Calculated properties

We ran hybrid DFT (HSE06) on Bi3MnO6 (Cmc2_1) and found that its largest magnitude of the magnetisation integrated over one Mn-centred atomic sphere is 3.26 Bohr magnetons. When BaV3(BO3)4 (P1) is calculated with hybrid DFT (HSE06), the largest magnitude of the magnetisation integrated over one V-centred atomic sphere is 1.50 Bohr magnetons. We ran hybrid DFT (HSE06) on AgMnBr5 (P1) and found that its largest magnitude of the magnetisation integrated over one Mn-centred atomic sphere is 3.92 Bohr magnetons, its largest magnitude of the magnetisation integrated over one Ag-centred atomic sphere is 0.29 Bohr magnetons and its largest magnitude of the magnetisation integrated over one Br-centred atomic sphere is 0.23 Bohr magnetons. When perovskite KNiF3 is calculated with hybrid DFT (HSE06), the largest magnitude of the magnetisation integrated over one Ni-centred atomic sphere is 1.75 Bohr magnetons. Measurements on KNiF3 (Pm-3m) find an ordered moment of 2.2 μB (perovskite, for Ni). We ran hybrid DFT (HSE06) on KNi(SeO4)2 (P-1) and found that its largest magnitude of the magnetisation integrated over one Ni-centred atomic sphere is 0.95 Bohr magnetons. We ran hybrid DFT (HSE06) on BaLaFeO4 (I4mm) and found that its largest magnitude of the magnetisation integrated over one Fe-centred atomic sphere is 3.94 Bohr magnetons and its largest magnitude of the magnetisation integrated over one O-centred atomic sphere is 0.12 Bohr magnetons. When RbCuRhCl6 (C2) is calculated with hybrid DFT (HSE06), the largest magnitude of the magnetisation integrated over one Cu-centred atomic sphere is 0.69 Bohr magnetons. We ran hybrid DFT (HSE06) on BaAmVO4 (I4mm) and found that its largest magnitude of the magnetisation integrated over one Am-centred atomic sphere is 5.55 Bohr magnetons and its largest magnitude of the magnetisation integrated over one V-centred atomic sphere is 1.46 Bohr magnetons.